crystal  space group  theory  result
InB4P5  R3m, rhombohedral  PBEsol  volume of the unit cell (hexagonal axes, 30 atoms) 409.4 Å³; volume per atom 13.65 Å³
HfGe  Cmcm, orthorhombic  r²SCAN  unit cell volume (Z = 8) 306.1 Å³